Calculated properties

Crystal & Space group & Theory & Remark & Result \\
\hline
Rh4Ni & R-3m & HSEsol & - & total magnetic moment 1.46 μB/formula unit \\
Rb₃Ca₂US₆ & C2/m & r²SCAN+rVV10 & - & total spin moment 1.00 μB/formula unit \\
Co₂GaB & C2/m & r2SCAN meta-GGA & - & magnetic moment 0.00 μB/formula unit \\
NpPd₂Ge₂ & I4/mmm & PBEsol+SOC & other calculations of this phase find no net moment & net magnetic moment 3.41 μB per formula unit \\